First-principles data

At the PBEsol level, Cr$_{3}$Pt$_{13}$ [Amm2] (remark: not the ground state) shows a cell volume V of 466.5 Å³ and a number of formula units Z of 2.

At the rev-vdW-DF2 level, VPt$_{4}$S$_{6}$Se$_{4}$ [P3m1] shows a cell volume V of 287.2 Å³ and a number of atoms in the cell of 15.

According to r2SCAN, VNiAs [Pnma] has a cell volume V of 158.8 Å³ and a number of atoms in the cell of 12.

According to PET-OMat-S (machine-learned potential), V$_{6}$O$_{7}$F$_{5}$ [C2] has a cell volume V of 411.5 Å³ and a number of atoms in the cell of 36.

At the LDA level, MgCuInS3 [Cm] shows a cell volume V (Z = 2) of 252.2 Å³ and a volume per atom of 21.01 Å³.

At the r2SCAN level, AgCuZnSnSe$_{4}$ [P1] shows a cell volume V of 592.0 Å³, a number of formula units Z of 3 and a volume per atom of 24.67 Å³.

At the PBEsol level, LiIn$_{7}$ [Fm$\bar{3}$m] shows a cell volume V (Z = 4) of 774.2 Å³.

At the r2SCAN level, CaSiAs$_{2}$ [I$\bar{4}$2d] shows a cell volume V (16 atoms) of 386.3 Å³.

At the r2SCAN level, MnPd2F6 [P42/mnm] shows a cell volume V (18 atoms) of 244.8 Å³.

At the r2SCAN level, ErSF [P4/nmm] shows a cell volume V of 93.66 Å³, a number of atoms in the cell of 6 and a volume per atom of 15.61 Å³.

According to HISS, WTaTiC$_{3}$ [P$\bar{6}$] has a cell volume V of 64.13 Å³, a number of formula units Z of 1 and a volume per atom of 10.69 Å³.

At the MS-B86bl level, PdAuCuIn [Pmmm] shows a cell volume V (4 atoms) of 63.30 Å³ and a volume per atom of 15.83 Å³.

At the MACE-MPA-0 (machine-learned potential) level, PdAg [Pmmn] shows a cell volume V of 66.42 Å³ and a number of atoms in the cell of 4.

According to r2SCAN, Cr$_{2}$CN [Pmmn] has a cell volume V of 65.50 Å³, a number of atoms in the cell of 8 and a volume per atom of 8.187 Å³.

At the r2SCAN+rVV10 level, V3NiSb5 [Pmma] shows a cell volume V (Z = 2) of 379.3 Å³.

At the CHGNet 0.3.0 (machine-learned potential) level, WSiC$_{2}$ [P6$_{3}$mc] shows a cell volume V of 92.27 Å³ and a number of atoms in the cell of 8.